DFT results

crystal & symmetry & method & result \\
\hline
KMnRhCl6 & P312 & r2SCAN+U+rVV10 & conventional cell volume (9 atoms) 235.6 Å³ \\
tetragonal Ba$_{2}$Sc$_{2}$O$_{5}$ & #123 & DFT (r2SCAN) & conventional cell volume 141.2 Å³; number of formula units Z 1 \\
orthorhombic SiS$_{2}$ & - & MACE-MPA-0+D3(BJ) (machine-learned potential) & conventional cell volume (12 atoms) 290.3 Å³ \\
tetragonal In$_{2}$Au$_{4}$SbP & #139 & PET-OMat-S (machine-learned potential) & conventional cell volume 356.4 Å³; number of formula units Z 2 \\
orthorhombic Lu$_{2}$O$_{2}$IBr & #25 & rev-vdW-DF2 & conventional cell volume 145.4 Å³; number of formula units Z 1 \\
ZrO2 & Pca21 & PET-MAD-S 1.6+D3(BJ) (machine-learned potential) & conventional cell volume 135.3 Å³; number of formula units Z 4 \\
rhombohedral Li$_{3}$Y$_{2}$AsP$_{2}$ & #166 & DFT (r2SCAN) & conventional cell volume (hexagonal axes) 876.0 Å³; number of atoms in the cell 48; volume per atom 18.25 Å³ \\
monoclinic HfZrGe$_{2}$O$_{8}$ & #6 & DFT (PBE) & conventional cell volume 143.1 Å³; number of atoms in the cell 12; volume per atom 11.92 Å³ \\
simple cubic Si & - & PW91 & conventional cell volume (1 atom) 16.33 Å³; volume per atom 16.33 Å³ \\
trigonal Y$_{3}$LuO$_{6}$ & #156 & hybrid DFT (HSE06) & conventional cell volume 132.9 Å³; number of formula units Z 1; volume per atom 13.29 Å³ \\
tetragonal BiCrO$_{4}$ & #109 & r2SCAN+U & conventional cell volume (Z = 4) 284.4 Å³ \\
rock-salt NaI & - & PET-MAD (a learned potential that was trained on r2SCAN), at its own relaxed structure and not DFT's & conventional cell volume 265.0 Å³; number of formula units Z 4 \\